With DFT (r2SCAN), we obtain for ScTaCo2Bi2 (Pmn21) a Ta NQCC (absolute value) of 241 MHz and a highest ν_NQR(Ta) of 50.5 MHz.